Simulation summary

r2SCAN meta-GGA gives Mg₂Ir₃As in P6₃/mmc a magnetic moment of 0.00 μB/formula unit. r2SCAN+D3(BJ)-ATM predicts that HfMoO₄ in I4₁/amd has a magnetic moment per formula unit of 2.00 μB. r2SCAN0 predicts that filled skutterudite LaOs₄Sb₁₂ has a magnetic moment of 0.00 μB/formula unit. r2SCAN+U gives Cs₂MoO₃(SeO₃) in Pnma a net moment per formula unit of 0.00 μB. r2SCAN meta-GGA gives Li₃Sb₅O₁₃ in P1 a net magnetic moment per formula unit of 0.00 μB. r2SCAN meta-GGA predicts that MoGeSi in P4/nmm has a magnetic moment of 0.00 μB per formula unit. r2SCAN+U predicts that MnSeO4 in I-4 has a total magnetic moment of 0.00 μB per formula unit. r2SCAN+U gives Ni4GeO6 in C2/m a magnetic moment of 0.00 μB per formula unit. r2SCAN+rVV10 gives CsKSnI in F4̄3m a total spin moment of 0.00 μB per formula unit. r2SCAN meta-GGA predicts that Y₃Co₂Ga in P4/mmm (remark: other calculations of this phase find no net moment) has a net magnetic moment of 1.15 μB per formula unit. r2SCANh gives Cu16ZnGa15Se16S15At in P1 a magnetic moment of 0.00 μB/formula unit. r2SCAN meta-GGA gives Gd₂Ni₂Cu in Immm a magnetic moment of 14.86 μB/formula unit. r2SCAN meta-GGA gives Hf₂CuSi₃ in Amm2 a total spin moment of 0.00 μB/formula unit. r2SCAN meta-GGA gives Lu₃Ni₆Al₂ in Im3̄m a net magnetic moment per formula unit of 0.00 μB. vdW-DF2 predicts that Rh₂CoBi in I4/mmm (remark: another spin order may be lower) has a net moment of 2.00 μB/formula unit. r2SCAN+rVV10 gives AgTmS2 in I41md (remark: 4f moments left out) a total spin moment per formula unit of 0.00 μB. r2SCAN meta-GGA gives BaLuScO₄ in Cmcm a net magnetic moment per formula unit of 0.00 μB. DFT (PBE) predicts that V₄Ni₃P₈ in P4̄m2 has a net magnetic moment of 0.00 μB per formula unit. r2SCAN+rVV10 predicts that cubic spinel ZnIn₂S₄ has a total magnetic moment of 0.00 μB per formula unit. DFT-LDA predicts that Fe₂CuNi in P4/mmm has a total spin moment of 6.17 μB/formula unit. HSEsol predicts that CdMnTe₂ in P3̄m1 (remark: another spin order may be lower) has a net magnetic moment per formula unit of 5.00 μB. r2SCAN+rVV10 predicts that ZnIr2S4 in Fd-3m has a total magnetic moment per formula unit of 0.00 μB. r2SCAN meta-GGA predicts that La2MoO6 in P-3 has a magnetic moment per formula unit of 0.00 μB. DFT (PBE) gives Mn3SeO6 in R3 (remark: another spin order may be lower) a total magnetic moment of 7.0 μB/formula unit.